AlFeBi2O6 in P4/mmm, No. 123
functional: SevenNet-l3i5 (machine-learned potential)
cell volume (Z = 1): 113.9 Å³
volume per atom: 11.39 Å³

TiWO5 in I4mm
functional: DFT-PBEsol
cell volume V (14 atoms): 243.3 Å³